## SnGeO2 [Pc, No. 7], +0.5% (010) biaxial strain
rev-vdW-DF2 results
optical transition energy (median): 4.658 eV
strain energy per atom: 0.031 meV/atom
mean biaxial stress (tension positive): 0.239 GPa

## Al3B3N3SbP2 [P31m], +1.5% biaxial strain in the (0001) plane
SCAN results
optical transition energy (median): 5.815 eV
strain energy per atom: 6.765 meV/atom
mean biaxial stress (tension positive): 5.873 GPa

## MgSnSi2O7 [C2, No. 5], at the lattice parameters of MgTiSi2O7
DFT-PBEsol results
optical transition energy (median): 11.32 eV

## AgBC4As4 [P-43m, No. 215]
G0W0+BSE results
optical transition energy (median): 7.141 eV

## SrCaTi2O6 [P4/mmm, No. 123], superlattice, 2/2 stacking
SOGGA results
optical transition energy (median): 5.613 eV

## orthorhombic ZnSiN2
mBJ results
optical transition energy (median): 10.49 eV

## ilmenite-type ZnGeO3, -1.5% (11-20) biaxial strain
DFT-r2SCAN results
optical transition energy (median): 10.88 eV
strain energy per atom: 5.232 meV/atom
mean biaxial stress (tension positive): -5.473 GPa

## MgZnBiSbN4 [Pc, No. 7], -1% (001) biaxial strain
DFT-r2SCAN results
optical transition energy (median): 4.822 eV
strain energy per atom: 0.542 meV/atom
mean biaxial stress (tension positive): -0.518 GPa

## LaLuK2F8 [P4/mmm, No. 123], superlattice, 1/1 stacking
HSE03 results
optical transition energy (median): 14.79 eV

## PbZrO3 [R-3c, No. 167]
HSE06+BSE results
optical transition energy (median): 5.952 eV

## ZnInAsSe [R3m, No. 160], +3% (0001) biaxial strain
DFT-r2SCAN results
optical transition energy (median): 4.118 eV
strain energy per atom: 16.43 meV/atom
mean biaxial stress (tension positive): 3.305 GPa

## SrSbAsO6 [P312, No. 149]
HSE06+BSE results
optical transition energy (median): 9.409 eV